{"compound": "ScZr2N3", "space_group": "P-3m1", "method": "optB86b-vdW+U", "cell volume V [Å³]": 70.64, "number of formula units Z": 1}
{"compound": "otavite (CdCO3)", "space_group": "R-3c", "method": "r2SCAN meta-GGA", "cell volume V (hexagonal axes, Z = 6) [Å³]": 347.5}
{"compound": "AlSiS3", "space_group": "P-31m", "method": "r2SCAN+D4", "cell volume V (10 atoms) [Å³]": 195.5}
{"compound": "Si2TeS3", "space_group": "C2", "method": "r2SCAN meta-GGA", "unit-cell volume [Å³]": 308.2, "number of atoms in the cell": 12}
{"compound": "SrPbO3", "space_group": "C2/m", "method": "r2SCAN meta-GGA", "volume of the conventional unit cell [Å³]": 329.3, "number of atoms in the cell": 20}
{"compound": "Ta2MoPt", "space_group": "P4/mmm", "method": "r2SCAN+SOC", "volume of the conventional unit cell [Å³]": 66.50, "number of atoms in the cell": 4}
{"compound": "sodium yttrium sulfide", "space_group": "R-3m", "method": "DFT (PBE)", "cell volume V (hexagonal axes) [Å³]": 275.3, "number of formula units Z": 3, "volume per atom [Å³]": 22.94}
{"compound": "silicon(IV) oxide", "space_group": "I-42d", "method": "r2SCAN meta-GGA", "unit cell volume (36 atoms) [Å³]": 505.4, "volume per atom [Å³]": 14.04}